Computed values

Sc3Zn2In (P4/mmm) was studied in r2SCAN meta-GGA, where its unit cell volume (Z = 1) equals 118.3 Å³.
Within PET-OMat-S (machine-learned potential), Sn$_{2}$Si$_{2}$Ge (R3m, No. 160) is found to have a cell volume (hexagonal axes) of 811.8 Å³, a number of formula units Z of 6 and a volume per atom of 27.06 Å³.
Ti$_{2}$Zr (P6/mmm, No. 191) was studied in r2SCAN meta-GGA, where its unit cell volume equals 58.89 Å³, its number of atoms in the cell equals 3 and its volume per atom equals 19.63 Å³.
AgCdPd$_{12}$Pt$_{2}$ (I4/mmm, No. 139) was studied in DFT (PBEsol), where its conventional cell volume equals 477.6 Å³ and its number of formula units Z equals 2.
Al$_{2}$AsPO$_{8}$ (I$\bar{4}$, No. 82) was studied in DFT (PBE), where its unit cell volume (Z = 4) equals 791.4 Å³.
Zr$_{2}$YN$_{3}$ (P$\bar{3}$m1, No. 164) was studied in r2SCAN meta-GGA, where its volume of the conventional unit cell (Z = 1) equals 76.61 Å³ and its volume per atom equals 12.77 Å³.
Within r2SCAN meta-GGA, AlHfCN (P3m1, No. 156) is found to have a cell volume (4 atoms) of 44.69 Å³.
TlTbSe$_{2}$ (R$\bar{3}$m, No. 166) was studied in SevenNet-l3i5 (machine-learned potential), where its unit cell volume (hexagonal axes, 12 atoms) equals 358.1 Å³.
Ca$_{10}$Ge$_{16}$B$_{6}$O$_{51}$ (Pba2, No. 32) was studied in LAK, where its cell volume equals 1921 Å³ and its number of formula units Z equals 2.
Within PET-OMat-S (machine-learned potential), Ga$_{2}$InN$_{3}$ (P3m1, No. 156) is found to have a volume of the conventional unit cell of 79.04 Å³, a number of atoms in the cell of 6 and a volume per atom of 13.17 Å³.
Ca2CdN2 (I4/mmm) was studied in r²SCAN+rVV10, where its cell volume V equals 169.3 Å³, its number of atoms in the cell equals 10 and its volume per atom equals 16.93 Å³.
Within r2SCAN meta-GGA, Ca4MgPb3 (I4/mcm) is found to have a cell volume V of 946.6 Å³ and a number of formula units Z of 4.
Within r2SCAN meta-GGA, Al$_{2}$Fe$_{3}$B$_{2}$ (P2/m, No. 10) is found to have a volume of the unit cell (Z = 2) of 138.2 Å³ and a volume per atom of 9.870 Å³.
Within r2SCAN meta-GGA, Bi$_{8}$Sn$_{2}$CuRh$_{9}$Zr$_{10}$ (P$\bar{4}$, No. 81) is found to have a cell volume of 651.3 Å³, a number of formula units Z of 1 and a volume per atom of 21.71 Å³.
Within DFT (PBE), KGaSiO4 (P63) is found to have a cell volume V (Z = 2) of 215.7 Å³.
Within SevenNet-0+D3(BJ) (machine-learned potential), SnGeHf$_{2}$O$_{8}$ (Cmm2, No. 35) is found to have a volume of the unit cell of 282.3 Å³ and a number of atoms in the cell of 24.